Computed values

PBE+D3(BJ) gives a 2D slab of MoSSe (P63mc) (3-layer slab) a cleaving energy of 0.6 J m-2. PET-MAD-S 1.6+D3(BJ) (machine-learned potential) gives a 2D slab of ZrHfSe4 (P21/m) (2-layer slab) a cleaving energy of 0.3 J m-2. PBE+D3(BJ) predicts that a 2D slab of In2SeS (R3m) (1-layer slab) has a cleaving energy of 0.3 J m-2. DFT-LDA predicts that a 2D slab of MnPSe3 (R-3) (1-layer slab) (remark: not the ground state) has a cleaving energy of 0.2 J m-2. PBE+D3(BJ) predicts that a 2D slab of Zn2PBr (R3m) (4-layer slab) has a cleaving energy of 0.3 J m-2. DFT-LDA predicts that a sheet of ZrSnSe4 (P2/m) (1 layer) has a cleaving energy of 0.3 J m-2. r2SCAN+rVV10 gives a 2D slab of epsilon-MoO3 (1-layer slab) a cleaving energy of 0.4 J m-2. PBE+D3(BJ) predicts that a sheet of WMoTe4 (Cm) (1 layer) has a cleaving energy of 0.6 J m-2. DFT-LDA predicts that a sheet of BN (P-6m2) (1 layer) (remark: doubtful: it includes the strain energy of another functional's geometry) has a cleaving energy of 0.2 J m-2. PBE+D3(BJ) gives a 2D slab of Sn3SiS8 (C2/m) (1-layer slab) a cleaving energy of 0.3 J m-2. r2SCAN+D3(BJ) gives a 2D slab of Sb2Ge3O9 (P63/m) (1-layer slab) a cleaving energy of 0.7 J m-2. PBE+D3(BJ) predicts that a 2D slab of PtSnS2Se2 (Pm) (3-layer slab) has a cleaving energy of 0.5 J m-2.